Computed values

Formula, Space group, Case, Theory, ⟨δ⟩ relative to the SmPd₃ source [mm/s]
Ba₃GdFe₂O₉, "P3m1, no. 156", 155Gd Mössbauer spectrum, DFT (r2SCAN), 0.38